Computed values

Calculations on LiPuBr3 (P21/m) with r²SCAN+U yield a volume of the conventional unit cell of 325.2 Å³, a number of atoms in the cell of 10 and a volume per atom of 32.52 Å³. With r2SCAN, we obtain for Zr3NiGa3 (C2/m) a volume of the conventional unit cell of 497.8 Å³, a number of atoms in the cell of 28 and a volume per atom of 17.78 Å³. With r2SCAN, we obtain for Y4IrSi3 (Pmm2) a volume of the conventional unit cell (8 atoms) of 175.3 Å³. With r2SCAN, we obtain for Ce₂W₉O₂₇ (cerium tungsten oxide) (Cmmm, #65) a volume of the conventional unit cell (Z = 2) of 1027 Å³ and a volume per atom of 13.51 Å³.